Calculated properties

1. CSe2 (P42/mnm), at 0.5 GPa: DFT (LDA) calculated E_g (direct) 1.752 eV
2. Zn2As2O7 (C2/m): GW (G0W0@r2SCAN) calculated E_g (direct) 5.021 eV